Simulation summary

Al₃GaAg₃ [P6₃/m]
functional: DFT-r2SCAN
interband part of Im ε(ω) at a photon energy of 3 eV: 11
interband part of Im ε(ω) at a photon energy of 5 eV: 2.2

Ga₂Cu₂HfY [P6̄m2]
functional: DFT-r2SCAN
interband part of Im ε(ω) at a photon energy of 0.5 eV: 78
interband part of Im ε(ω) at a photon energy of 0.75 eV: 37
interband part of Im ε(ω) at a photon energy of 1 eV: 22
interband part of Im ε(ω) at a photon energy of 1.25 eV: 22
interband part of Im ε(ω) at a photon energy of 1.5 eV: 22
interband part of Im ε(ω) at a photon energy of 2 eV: 15

Y2MnRuSi2 [P-4m2]
functional: DFT-r2SCAN
interband part of Im ε(ω) at a photon energy of 3 eV: 11
interband part of Im ε(ω) at a photon energy of 5 eV: 8.0

ZnRh₂LaSi [P4/nmm]
functional: DFT-r2SCAN
interband part of Im ε(ω) at a photon energy of 0.5 eV: 55
interband part of Im ε(ω) at a photon energy of 0.75 eV: 42
interband part of Im ε(ω) at a photon energy of 1 eV: 28
interband part of Im ε(ω) at a photon energy of 1.25 eV: 24
interband part of Im ε(ω) at a photon energy of 1.5 eV: 25
interband part of Im ε(ω) at a photon energy of 2 eV: 20

Mo₅Zr [C2/m]
functional: DFT-r2SCAN
interband part of Im ε(ω) at a photon energy of 0.5 eV: 71
interband part of Im ε(ω) at a photon energy of 0.75 eV: 49
interband part of Im ε(ω) at a photon energy of 1 eV: 41
interband part of Im ε(ω) at a photon energy of 1.25 eV: 39
interband part of Im ε(ω) at a photon energy of 1.5 eV: 34
interband part of Im ε(ω) at a photon energy of 2 eV: 30

Hf2TaRu5Si2 [P4/mbm]
functional: DFT-r2SCAN
interband part of Im ε(ω) at a photon energy of 3 eV: 25
interband part of Im ε(ω) at a photon energy of 5 eV: 15

Ni₂SrGe₂ [I4/mmm]
functional: DFT-r2SCAN
interband part of Im ε(ω) at a photon energy of 0.5 eV: 31
interband part of Im ε(ω) at a photon energy of 0.75 eV: 16
interband part of Im ε(ω) at a photon energy of 1 eV: 13
interband part of Im ε(ω) at a photon energy of 1.25 eV: 12
interband part of Im ε(ω) at a photon energy of 1.5 eV: 12
interband part of Im ε(ω) at a photon energy of 2 eV: 9.4

AlAuSc₂ [Amm2]
functional: DFT-r2SCAN
interband part of Im ε(ω) at a photon energy of 0.5 eV: 40
interband part of Im ε(ω) at a photon energy of 0.75 eV: 44
interband part of Im ε(ω) at a photon energy of 1 eV: 43
interband part of Im ε(ω) at a photon energy of 1.25 eV: 35
interband part of Im ε(ω) at a photon energy of 1.5 eV: 21
interband part of Im ε(ω) at a photon energy of 2 eV: 13

ordered Ta₀.₁Nb₀.₉ [P4/mmm]
functional: DFT-r2SCAN
interband part of Im ε(ω) at a photon energy of 3 eV: 19
interband part of Im ε(ω) at a photon energy of 5 eV: 22

BaZn12 [I4/mmm]
functional: DFT-r2SCAN
interband part of Im ε(ω) at a photon energy of 3 eV: 10
interband part of Im ε(ω) at a photon energy of 5 eV: 3.0

Al₂Ti₆O [Fm3̄m]
functional: DFT-r2SCAN
interband part of Im ε(ω) at a photon energy of 3 eV: 12
interband part of Im ε(ω) at a photon energy of 5 eV: 11

Pd₄YCa₃ [P4/mmm]
functional: DFT-r2SCAN
interband part of Im ε(ω) at a photon energy of 0.5 eV: 29
interband part of Im ε(ω) at a photon energy of 0.75 eV: 46
interband part of Im ε(ω) at a photon energy of 1 eV: 47
interband part of Im ε(ω) at a photon energy of 1.25 eV: 31
interband part of Im ε(ω) at a photon energy of 1.5 eV: 18
interband part of Im ε(ω) at a photon energy of 2 eV: 7.5

Sr2Ru2Ga3 [C2/m]
functional: DFT-r2SCAN
interband part of Im ε(ω) at a photon energy of 0.5 eV: 42
interband part of Im ε(ω) at a photon energy of 0.75 eV: 24
interband part of Im ε(ω) at a photon energy of 1 eV: 28
interband part of Im ε(ω) at a photon energy of 1.25 eV: 27
interband part of Im ε(ω) at a photon energy of 1.5 eV: 23
interband part of Im ε(ω) at a photon energy of 2 eV: 13

MnRu₂Ge [P4/mmm]
functional: DFT-r2SCAN
interband part of Im ε(ω) at a photon energy of 0.5 eV: 43
interband part of Im ε(ω) at a photon energy of 0.75 eV: 36
interband part of Im ε(ω) at a photon energy of 1 eV: 21
interband part of Im ε(ω) at a photon energy of 1.25 eV: 25
interband part of Im ε(ω) at a photon energy of 1.5 eV: 30
interband part of Im ε(ω) at a photon energy of 2 eV: 22

Ag5ZnAl [Cmcm]
functional: DFT-r2SCAN
interband part of Im ε(ω) at a photon energy of 0.5 eV: 74
interband part of Im ε(ω) at a photon energy of 0.75 eV: 58
interband part of Im ε(ω) at a photon energy of 1 eV: 42
interband part of Im ε(ω) at a photon energy of 1.25 eV: 26
interband part of Im ε(ω) at a photon energy of 1.5 eV: 20
interband part of Im ε(ω) at a photon energy of 2 eV: 14

GaCoFeSi [F4̄3m]
functional: DFT-r2SCAN
interband part of Im ε(ω) at a photon energy of 3 eV: 9.8
interband part of Im ε(ω) at a photon energy of 5 eV: 7.5

SrCa3Mg3 [Cmmm]
functional: DFT-r2SCAN
interband part of Im ε(ω) at a photon energy of 0.5 eV: 68
interband part of Im ε(ω) at a photon energy of 0.75 eV: 30
interband part of Im ε(ω) at a photon energy of 1 eV: 20
interband part of Im ε(ω) at a photon energy of 1.25 eV: 12
interband part of Im ε(ω) at a photon energy of 1.5 eV: 9.2
interband part of Im ε(ω) at a photon energy of 2 eV: 5.4

AuNb₁₄Ta [P4/mmm]
functional: DFT-r2SCAN
interband part of Im ε(ω) at a photon energy of 3 eV: 17
interband part of Im ε(ω) at a photon energy of 5 eV: 16

In₃Zr [Pm3̄m]
functional: DFT-r2SCAN
interband part of Im ε(ω) at a photon energy of 0.5 eV: 58
interband part of Im ε(ω) at a photon energy of 0.75 eV: 41
interband part of Im ε(ω) at a photon energy of 1 eV: 32
interband part of Im ε(ω) at a photon energy of 1.25 eV: 19
interband part of Im ε(ω) at a photon energy of 1.5 eV: 16
interband part of Im ε(ω) at a photon energy of 2 eV: 21

YbSr₂S₃ [P3̄m1]
functional: r²SCAN+rVV10
interband part of Im ε(ω) at a photon energy of 3 eV: 0.52
interband part of Im ε(ω) at a photon energy of 5 eV: 4.3

PtBiS [P2₁3]
functional: DFT-r2SCAN
interband part of Im ε(ω) at a photon energy of 3 eV: 14
interband part of Im ε(ω) at a photon energy of 5 eV: 10

HfTiPd4 [C2/m]
functional: DFT-r2SCAN
interband part of Im ε(ω) at a photon energy of 0.5 eV: 30
interband part of Im ε(ω) at a photon energy of 0.75 eV: 29
interband part of Im ε(ω) at a photon energy of 1 eV: 25
interband part of Im ε(ω) at a photon energy of 1.25 eV: 14
interband part of Im ε(ω) at a photon energy of 1.5 eV: 11
interband part of Im ε(ω) at a photon energy of 2 eV: 15

IrNiCo₂Sc₄ [R3̄m]
functional: DFT-r2SCAN
interband part of Im ε(ω) at a photon energy of 0.5 eV: 18
interband part of Im ε(ω) at a photon energy of 0.75 eV: 15
interband part of Im ε(ω) at a photon energy of 1 eV: 21
interband part of Im ε(ω) at a photon energy of 1.25 eV: 21
interband part of Im ε(ω) at a photon energy of 1.5 eV: 19
interband part of Im ε(ω) at a photon energy of 2 eV: 15

AuUSi [P6̄m2]
functional: DFT-r2SCAN
interband part of Im ε(ω) at a photon energy of 3 eV: 11
interband part of Im ε(ω) at a photon energy of 5 eV: 11